First-principles data

Task: estimate the vdW-DF-cx result for body-centered cubic Li.
Answer: ν$_{iso}$ 0.362, second-order elastic constant C$_{11}$ 13.7 GPa, second-order elastic constant C$_{12}$ 12.6 GPa and second-order elastic constant C$_{13}$ 12.6 GPa
As measured, it has a Poisson's ratio of 0.36 (bcc), a C11 of 13.5 GPa (cubic, single crystal, 298 K, adiabatic) and a C12 of 11.4 GPa (bcc, 298 K).